- CuAl (C2/m): r²SCAN (remark: metallic, and in good metals electrons carry most of the heat) κe (Wiedemann–Franz, 300 K) 110 W/m-K, bulk modulus divided by modulus of rigidity 2.27, longitudinal sound velocity 6.02 km/s, transverse acoustic velocity 3.17 km/s, Debye-averaged speed of sound 3.55 km/s, Debye temperature 448 K, minimum lattice contribution to the thermal conductivity 1.2 W/m-K
- Sc₂ON (R3̄m): r²SCAN (remark: metallic, and in good metals electrons carry most of the heat) κe (Wiedemann–Franz, 300 K) 65 W/m-K, bulk modulus divided by modulus of rigidity 1.38, longitudinal sound velocity 9.37 km/s, transverse acoustic velocity 5.69 km/s, Debye-averaged speed of sound 6.28 km/s, Debye temperature 837 K, minimum lattice contribution to the thermal conductivity 2.3 W/m-K
- Cr3Si-type trimolybdenum silicide, at T = 300 K: r²SCAN (remark: metallic, and in good metals electrons carry most of the heat; the lattice part leaves out scattering by electrons, so may be too high) κe (Wiedemann–Franz, 300 K) 56 W/m-K, lattice component of thermal conductivity (κl) 39 W/m-K, isotopically pure lattice thermal conductivity 52 W/m-K, lattice thermal conductivity κL for 100 nm grains 20 W/m-K, lattice thermal diffusivity 15 mm²/s, volumetric specific heat at constant volume 2.55 MJ/(m³ K), heat-capacity-weighted anharmonic phonon linewidth as a percentage of frequency 0.29; vs lab value: thermal conductivity = 39.7 W/(m K) (293 K, 8.6% bound Si)
- Zr2NbIn (P4/mmm): r²SCAN (remark: metallic, and in good metals electrons carry most of the heat) electronic contribution to the thermal conductivity (WF law, PBEsol, 300 K) 17 W/m-K, bulk modulus divided by modulus of rigidity 2.48, longitudinal sound velocity 4.71 km/s, transverse acoustic velocity 2.41 km/s, Debye-averaged speed of sound 2.70 km/s, Debye temperature 290 K, minimum lattice contribution to the thermal conductivity 0.69 W/m-K
- C54 TiGe2 (Fddd), at 300 K: r²SCAN (remark: metallic, and in good metals electrons carry most of the heat; the lattice part leaves out scattering by electrons, so may be too high) κe (Wiedemann–Franz, 300 K) 52 W/m-K, lattice component of thermal conductivity (κl) 9.5 W/m-K, isotopically pure lattice thermal conductivity 10 W/m-K, lattice thermal conductivity κL for 100 nm grains 6.0 W/m-K, lattice thermal diffusivity 3.9 mm²/s, volumetric specific heat at constant volume 2.44 MJ/(m³ K), heat-capacity-weighted anharmonic phonon linewidth as a percentage of frequency 1.0
- Y₃C (R3̄m): r²SCAN (remark: metallic, and in good metals electrons carry most of the heat) κe (Wiedemann–Franz, 300 K) 4.9 W/m-K, bulk modulus divided by modulus of rigidity 1.85, longitudinal sound velocity 4.50 km/s, transverse acoustic velocity 2.52 km/s, Debye-averaged speed of sound 2.81 km/s, Debye temperature 282 K, minimum lattice contribution to the thermal conductivity 0.60 W/m-K
- BaZn2Al2 (I4/mmm): r²SCAN (remark: metallic, and in good metals electrons carry most of the heat) electronic contribution to the thermal conductivity (WF law, PBEsol, 300 K) 41 W/m-K, bulk modulus divided by modulus of rigidity 1.72, longitudinal sound velocity 4.43 km/s, transverse acoustic velocity 2.54 km/s, Debye-averaged speed of sound 2.82 km/s, Debye temperature 296 K, minimum lattice contribution to the thermal conductivity 0.66 W/m-K